Simulation summary

Ag5(BF4)2F4 (P-1) | DFT (r2SCAN) | energy required to liberate one F2 molecule: 3.50 eV per molecule | first-step weight loss due to F2 release: 2.4 %